Calculated properties

With PET-OMAD-S (machine-learned potential), we obtain for Sc<sub>2</sub>YAlN<sub>4</sub> [P4/mmm, No. 123] a volume of the conventional unit cell of 91.79 Å³ and a number of formula units Z of 1. Calculations on LuCoB<sub>2</sub>O<sub>6</sub> [P-1, No. 2] with r2SCAN+U yield a conventional cell volume (Z = 2) of 173.8 Å³. With r2SCAN+D3(BJ)-ATM, we obtain for lutetium orthotantalate [Cmcm, No. 63] a volume of the unit cell (Z = 4) of 369.5 Å³. With r2SCAN, we obtain for Rb<sub>2</sub>Au<sub>2</sub>SeTe [Amm2, No. 38] a unit-cell volume (12 atoms) of 431.7 Å³.